Calculated properties

| compound | symmetry | functional | result |
|---|---|---|---|
| Nb2TaN3 | P4/mmm | hybrid DFT (HSE06) | volume of the unit cell (6 atoms) 75.29 Å³; volume per atom 12.55 Å³ |
| VBiPbO5 | C2/m | DFT (r2SCAN) | volume of the unit cell 487.4 Å³; number of atoms in the cell 32 |
| In2AlGaSb4 | Cm | HISS+SOC | volume of the unit cell 501.9 Å³; number of formula units Z 2; volume per atom 31.37 Å³ |
| chalcopyrite silver gallium telluride | - | BLYP | volume of the unit cell 545.1 Å³; number of atoms in the cell 16; volume per atom 34.07 Å³ |
| Sn15PdCa16O48 | R3 | B3LYP | volume of the unit cell (hexagonal axes, Z = 3) 3274 Å³; volume per atom 13.64 Å³ |
| KLi5F6 | C2/m | PBEsol+D3(BJ) | volume of the unit cell (24 atoms) 234.5 Å³ |
| PtBaSe | P63/mmc | DFT (PBEsol) | volume of the unit cell 149.3 Å³; number of formula units Z 2 |
| SnCd2S2Te | I4/mmm | DFT (r2SCAN) | volume of the unit cell 295.9 Å³; number of formula units Z 2 |
| BeLiNaO2 | Pbcm | r²SCAN+rVV10 | volume of the unit cell (20 atoms) 175.2 Å³ |
| HgAg2SiTe4 | I-42m | PBE+D3 | volume of the unit cell (Z = 2) 501.3 Å³ |
| ScCu2Zn | Fm-3m | mBEEF | volume of the unit cell (16 atoms) 234.1 Å³ |
| AgNiBa6 | P-31c | PET-OMat-S (machine-learned potential) | volume of the unit cell (16 atoms) 824.4 Å³ |